Simulation summary

Within r2SCAN+rVV10, CdInSbTe (R3m) is found to have a crystal density of 5.70 g/cm3, an energy relative to competing phases of 18 meV per atom and a cohesive energy E_c of 2.64 eV/atom. Within r2SCAN+rVV10, WS4 (P21) is found to have a crystal density of 4.68 g/cm3, an energy relative to competing phases of 30 meV per atom and a cohesive energy E_c of 4.66 eV/atom. Within r2SCAN, Cu6Ge (R-3m) (remark: elastically unstable) is found to have a crystal density of 8.97 g/cm3. amorphous In49Sn37Ga14 oxide was studied in r2SCAN+rVV10 (remark: a learned potential made the glass), where its mass per unit volume equals 6.562 g/cm3, its tensile modulus equals 110.002 GPa, its mean coordination of the cations equals 5.566, its mean bond length equals 2.094 Å and its formation energy equals -1.795 eV/atom. Na2USe3 (C2/m) was studied in r2SCAN+rVV10, where its crystal density equals 5.61 g/cm3, its energy relative to competing phases equals -63 meV per atom and its cohesive energy E_c equals 4.26 eV/atom. Within r2SCAN+rVV10, a-Ti-Si-Hf-O (cation ratio Ti:Si:Hf = 47:27:26) (remark: a learned potential made the glass) is found to have a mass per unit volume of 4.767 g/cm3, a tensile modulus of 104.428 GPa, a mean coordination of the cations of 5.224, a mean bond length of 1.917 Å and a formation energy of -3.284 eV/atom. Within r2SCAN+rVV10, amorphous zirconium bismuth titanium oxide (Bi/(Zr+Bi+Ti) = 0.27, Ti/(Zr+Bi+Ti) = 0.23) (remark: a learned potential made the glass) is found to have a mass per unit volume of 6.224 g/cm3, a tensile modulus of 104 GPa, a mean coordination of the cations of 6.09, a mean bond length of 2.147 Å and a formation energy of -3.02 eV/atom. tin monosulfide (Fddd, no. 70) was studied in r2SCAN+rVV10, where its crystal density equals 5.07 g/cm3. Experiment gives SnS (herzenbergite, Pnma) a density of 5.22 g/cm³. LaAgMgSe3 (C2/m, no. 12) was studied in r2SCAN+rVV10, where its crystal density equals 5.89 g/cm3, its energy relative to competing phases equals 63 meV per atom and its cohesive energy E_c equals 4.34 eV/atom. GaAlBN3 (Cc, no. 9) was studied in r2SCAN, where its crystal density equals 4.61 g/cm3, its energy relative to competing phases equals 177 meV per atom and its cohesive energy E_c equals 5.54 eV/atom. Within r2SCAN, Cu2NiO4 (C2/m, no. 12) is found to have a crystal density of 5.82 g/cm3, an energy relative to competing phases of 85 meV per atom, a cohesive energy E_c of 4.15 eV/atom and an electronic DOS g(E_F) of 0.36 per eV per atom. Within r2SCAN, MnFe4Ga (P-1, no. 2) is found to have a crystal density of 7.70 g/cm3, an energy relative to competing phases of 49 meV per atom, a cohesive energy E_c of 4.17 eV/atom and an electronic DOS g(E_F) of 0.57 per eV per atom. Within r2SCAN, Ti6Ge (R-3m, no. 166) is found to have a crystal density of 5.00 g/cm3, an energy relative to competing phases of 231 meV per atom, a cohesive energy E_c of 4.63 eV/atom and an electronic DOS g(E_F) of 0.88 per eV per atom.